Within DFT-PBEsol, Ba4RhAsBrCl (P2/m) is found to have a bulk modulus of 31 GPa.
CaSnZn (F-43m) was studied in PET-MAD-S 1.6 (machine-learned potential), where its bulk modulus equals 46 GPa.
alpha-GeN2Sr2 was studied in DFT (r2SCAN), where its bulk modulus equals 69 GPa.
Within DFT (r2SCAN), YRuSi (Pnma) is found to have a bulk modulus of 138 GPa.
Within DFT (LDA), Rb4H3I (Pm-3m) is found to have a bulk modulus of 14 GPa.
Within r2SCAN+rVV10, C6H5K2NaO7 (P-1) is found to have a bulk modulus of 31 GPa.
Bi2Mo3O16Te2 (C2/c) was studied in DFT (r2SCAN), where its bulk modulus equals 51 GPa.
CrRh8 (I4/mmm) was studied in PET-OMat-S (machine-learned potential), where its bulk modulus equals 230 GPa.
C2NbSn2Zr3 (P3m1) was studied in DFT (r2SCAN), where its bulk modulus equals 143 GPa.
Within PET-OMat-S (machine-learned potential), NiCdF6 (R-3) is found to have a bulk modulus of 28 GPa.
Cr2FeO4 (Fd-3m) was studied in RPBE, where its bulk modulus equals 163 GPa. As measured, it has a bulk modulus of 197 GPa (chromite).
Within DFT (r2SCAN), Ga3W2Zn9 (P-3m1) is found to have a bulk modulus of 121 GPa.
Ag4TeSe5 (I4/m) was studied in DFT (r2SCAN), where its bulk modulus equals 69 GPa.
AsBaPd2Sb (I4/mmm) was studied in DFT (r2SCAN), where its bulk modulus equals 78 GPa.
NiSiTe (Pca21) was studied in DFT (r2SCAN), where its bulk modulus equals 105 GPa.
Within DFT (r2SCAN), Ga2PdPr (Cmcm) is found to have a bulk modulus of 94 GPa.
GeNbTi (P4/nmm) was studied in DFT (r2SCAN), where its bulk modulus equals 162 GPa.
Al2Zn13 (R-3m) was studied in DFT (r2SCAN), where its bulk modulus equals 74 GPa.
Within DFT (r2SCAN), In2Ir2Mg3 (R-3m) is found to have a bulk modulus of 102 GPa.
Within PET-MAD-S 1.6 (machine-learned potential), CdZn2Zr (P4/mmm) (remark: doubtful: it relaxed to a cell whose proportions differ from the given one's by over 8%) is found to have a bulk modulus of 86 GPa.
Within DFT (r2SCAN), Fe2CoB2 (P4/mbm) is found to have a bulk modulus of 241 GPa.
Within DFT (r2SCAN), BaO8SiV2 (C2/m) is found to have a bulk modulus of 66 GPa.
AsCu4IrPt3 (Amm2) was studied in DFT (r2SCAN), where its bulk modulus equals 191 GPa.
Within DFT (r2SCAN), Ag5Cl2PS4 (Amm2) is found to have a bulk modulus of 50 GPa.
C4H2O3Cl2 (P-1) was studied in r2SCAN+rVV10, where its bulk modulus equals 13 GPa.
Within DFT-PBEsol, N2RhTi4 (I4/mmm) is found to have a bulk modulus of 225 GPa.
Co2P2Ta (P-3m1) was studied in DFT-PBEsol, where its bulk modulus equals 231 GPa.
Within DFT (r2SCAN), ScNb2 (I4/mmm) is found to have a bulk modulus of 104 GPa.
Within DFT (r2SCAN), Ge2IrRhSr (I-4m2) is found to have a bulk modulus of 97 GPa.
CaCu2Al (Pna21) was studied in DFT-PBEsol, where its bulk modulus equals 78 GPa.
CdHgSSe (P63mc) was studied in Stillinger-Weber (force field), where its bulk modulus equals 59 GPa.
Within DFT (r2SCAN), MgNa6O4 (P63mc) is found to have a bulk modulus of 58 GPa.